Within HSE, Na<sub>2</sub>NpF<sub>8</sub> (space group I4/mmm, no. 139) is found to have a calculated direct gap E<sub>g</sub>^dir of 3.22 eV.